Calculated properties

We ran DFT (r2SCAN) on orthorhombic BaF2 (space group Pnma) and found that its net magnetisation per formula unit is 0.00 μB.
When LiTiOF3 (space group P1, triclinic) is calculated with r2SCAN+D4, the total spin moment is 0.00 μB per formula unit.
We ran r2SCAN+U on PbAcPuO6 (space group P-31c, trigonal) and found that its net moment is 0.00 μB/formula unit.
We ran r2SCAN+rVV10 on MnFeCoNi (space group Pmm2) (remark: another spin order may be lower) and found that its net magnetic moment is 8.32 μB per formula unit.
We ran DFT (r2SCAN) on Cd4SnGe3N8 (space group P1, triclinic) and found that its total spin moment is 0.00 μB per formula unit.
When NiRuF6 (space group R-3) is calculated with r2SCAN+rVV10, the total spin moment per formula unit is 0.00 μB.
We ran DFT (r2SCAN) on Co4BiB3O10 (space group Cm, monoclinic) and found that its net magnetic moment is 0.00 μB/formula unit.
When NiCo2AgAl2 (space group P-4m2, tetragonal) is calculated with DFT-PBEsol (remark: another spin order may be lower), the magnetic moment is 2.97 μB per formula unit.
When BaLa3Ga4 (space group Pmmn) is calculated with DFT (r2SCAN), the total spin moment per formula unit is 0.74 μB.
We ran DFT-PBE on EuGeN2 (space group P3m1, trigonal) (remark: another spin order may be lower) and found that its magnetic moment per formula unit is 6.69 μB.
We ran DFT (r2SCAN) on lithium metaborate (space group Cmc21, orthorhombic) and found that its total spin moment is 0.00 μB/formula unit.
We ran DFT (r2SCAN) on HfVAs (space group Pnma, orthorhombic) and found that its total spin moment is 0.00 μB per formula unit.